Compound	Space group	Case	Method	Remark	Result	experiment
Ti3C	#65	-	DFT-r2SCAN	-	min. optical phonon freq. at Γ (imag. as negative) 192.4 cm-1	-
Ta5Rh2	I4/mmm	-	DFT-HSE06	-	min. optical phonon freq. at Γ (imag. as negative) 64.15 cm-1	-
CaIrSn	P4/nmm	at 6 GPa	DFT-HSE06	-	min. optical phonon freq. at Γ (imag. as negative) 98.84 cm-1	-
Rh7Co	Fm-3m	-	DFT-HSE06	not the ground state	min. optical phonon freq. at Γ (imag. as negative) 122.5 cm-1	-
TaZnAl	#129	-	PET-OMat-S (machine-learned potential)	-	min. optical phonon freq. at Γ (imag. as negative) 91.25 cm-1	-
GdYIr3Ga	#160	external pressure of 12 GPa	PET-OMat-S (machine-learned potential)	-	min. optical phonon freq. at Γ (imag. as negative) 57.48 cm-1	-
BaSrPt	I4mm	-	PET-MAD-S 1.6 (machine-learned potential)	-	min. optical phonon freq. at Γ (imag. as negative) 45.83 cm-1	-
MoP	P-6m2	+1.2% shear strain between [11-20] and [0001]	optB88-vdW	-	min. optical phonon freq. at Γ (imag. as negative) 374.2 cm-1	-
La2Y2O4TeSe	#38	biaxially strained by -2% in the (001) plane	DFT-r2SCAN	-	min. optical phonon freq. at Γ (imag. as negative) 71.02 cm-1; average electronic part of the relative permittivity 5.948; isotropically averaged refractive index n(λ → ∞) 2.439	-
Na6Si2O7	C2/m	-	MACE-MPA-0 (machine-learned potential)	-	min. optical phonon freq. at Γ (imag. as negative) -35.12 cm-1	-
EuP2O4I	#123	-	DFT-HSE06	-	min. optical phonon freq. at Γ (imag. as negative) -520.8 cm-1	-
Sb2Se2Te	R3m	+2.4% uniaxial strain along [1-100], other dimensions held	rVV10	-	min. optical phonon freq. at Γ (imag. as negative) 36.77 cm-1	-
Al4LaY	#216	-	DFT-HSE06	-	min. optical phonon freq. at Γ (imag. as negative) 139.3 cm-1	-
ordered Hg0.6Zn0.4Te	#119	+2.4% [001] uniaxial strain, lateral dimensions fixed	PET-OMAD-S+D3(BJ) (machine-learned potential)	-	min. optical phonon freq. at Γ (imag. as negative) 17.16 cm-1	-
B1 InN	-	uniaxial [110] strain of -3%	optB88-vdW	-	min. optical phonon freq. at Γ (imag. as negative) 205.2 cm-1	-
CdMg2Cu2	I4/mmm	-	DFT-HSE06	-	min. optical phonon freq. at Γ (imag. as negative) 50.88 cm-1	-
W3CAs	#63	-	PET-OMAD-S (machine-learned potential)	-	min. optical phonon freq. at Γ (imag. as negative) 65.06 cm-1	-
Nb2IrPt5	#139	-3% [100] uniaxial strain, lateral dimensions fixed	DFT-HSE06	-	min. optical phonon freq. at Γ (imag. as negative) 63.57 cm-1	-
ordered Sn0.125Ge0.25Si0.625	#121	-	GFN1-xTB (tight binding)	-	min. optical phonon freq. at Γ (imag. as negative) 65.11 cm-1	-
Ti2RhPtSi2	P-6m2	on the lattice of Ti2RhPtGa2	DFT-r2SCAN	-	min. optical phonon freq. at Γ (imag. as negative) 87.63 cm-1	-
Ta4FeCo	#97	[110], [001] shear strain component = +1.5%	EAM (force field)	-	min. optical phonon freq. at Γ (imag. as negative) 71.14 cm-1	-
MgZnCdSnSe4	#82	-	DFT-PBEsol	-	min. optical phonon freq. at Γ (imag. as negative) 39.43 cm-1; average electronic part of the relative permittivity 7.834; isotropically averaged refractive index n(λ → ∞) 2.799	-
Y10CuAu	#139	keeping the La10CuAu lattice	PET-OMat-S (machine-learned potential)	-	min. optical phonon freq. at Γ (imag. as negative) 31.85 cm-1	-
Fe5Li	#123	-	DFT-HSE06	-	min. optical phonon freq. at Γ (imag. as negative) -42.35 cm-1	-
ZnGa2SiAs4	I-42m	-1% biaxial strain in the (100) plane	HISS	-	min. optical phonon freq. at Γ (imag. as negative) 87.27 cm-1	-
Cu2Se	C2/m	-	rVV10	-	min. optical phonon freq. at Γ (imag. as negative) 56.15 cm-1	-
LaTiTaO6	P-31c	-	r2SCAN+D3(BJ)-ATM	-	min. optical phonon freq. at Γ (imag. as negative) 15.25 cm-1; average electronic part of the relative permittivity 4.551; isotropically averaged refractive index n(λ → ∞) 2.133; birefringence Δn (ne − no) -0.209	-
Ca2Zn3In	#8	-	DFT-PBEsol	-	min. optical phonon freq. at Γ (imag. as negative) 73.37 cm-1	-
Cs2ZnCl4	I4/mmm	-	DFT-r2SCAN	-	min. optical phonon freq. at Γ (imag. as negative) -39.90 cm-1; average electronic part of the relative permittivity 2.832; isotropically averaged refractive index n(λ → ∞) 1.683; birefringence Δn (ne − no) -0.041	Cs2ZnCl4 (Pnma): refractive index 1.59 (at 589 nm, middle principal value)
In2Ga2Sb3As	#156	biaxially strained by +1.5% in the (0001) plane	DFT-r2SCAN	-	min. optical phonon freq. at Γ (imag. as negative) 31.87 cm-1	-
D022 TaPd3	I4/mmm	+2.4% uniaxial strain along [100]	DFT-r2SCAN	-	min. optical phonon freq. at Γ (imag. as negative) 118.1 cm-1	-
Ti3PbB	Pm-3m	on the lattice of Ti3GaB	DFT-r2SCAN	-	min. optical phonon freq. at Γ (imag. as negative) 149.9 cm-1	-